First-principles data

| Formula | Symmetry | Functional | Remark | Total spin moment [μB per formula unit] |
|---|---|---|---|---|
| monoclinic SbAsS3 | P21 | r2SCAN+rVV10 | - | 0.00 |
| rhombohedral Rb2Pd(BrO3)6 | R-3 | r2SCAN | - | 0.00 |
| orthorhombic Hf4Fe4Cu2Rh2AlIn3 | Fmm2 | r2SCAN | not the ground state | 5.53 |
| Nb12VO12 | Im-3m | r2SCAN | the magnetic order is undecided | 0.03 |
| hexagonal HoFe3B2 | P6/mmm | MGGAC | doubtful: a reported test of magnetic order or of stability may not show what is said of it; other calculations of this phase find no net moment | 8.77 |
| monoclinic K2SnSe3 | P21/c | r2SCAN | - | 0.00 |
| cubic lead bromochloride | F-43m | r2SCAN | - | 0.00 |
| rhombohedral Cd3IrO6 | R3 | r2SCAN | the magnetic order is undecided | 0.00 |
| cubic rubidium calcium fluoride | - | r2SCAN+rVV10 | - | 0.00 |
| Mo2Re2FeCoGa2 | P-4m2 | BEEF-vdW | another spin order may be lower | 0.64 |
| trigonal Ba3ScTi2O9 | P-3m1 | LDA | - | 0.00 |
| LaTc2Ge2 | C2/m | r2SCAN | - | 0.00 |
| orthorhombic Bi2InO3I3 | Pmmn | r2SCAN+rVV10 | - | 0.00 |
| tetragonal lithium iron arsenide | P4/nmm | r2SCAN | - | 0.00 |
| tetragonal W5AuBi | P4mm | r2SCAN | - | 0.00 |
| tetragonal RbSi2O3(AsO4) | P42/m | r2SCAN+rVV10 | - | 0.00 |
| trigonal CsBe2SbF8 | P-3 | rev-vdW-DF2 | - | 0.00 |
| monoclinic EuNi3N3 | C2/c | r2SCAN+rVV10 | - | 0.00 |
| tetragonal LaCrCl2F4 | I4/mmm | LDA | another spin order may be lower | 3.00 |
| rhombohedral CaMnF6 | R-3 | r2SCAN | doubtful: it relaxed to a cell whose proportions differ from the given one's by over 8% | 3.00 |
| TlRaCl3 | Pnma | r2SCAN | - | 0.00 |
| orthorhombic RuPtO4 | Cmmm | r2SCAN | other calculations of this phase find no net moment | 1.19 |
| cubic ScAg2Al | Fm-3m | r2SCAN | - | 0.00 |
| triclinic C8H24Cl2CuN4O8 | P-1 | PBEsol+D3(BJ) | - | 1.00 |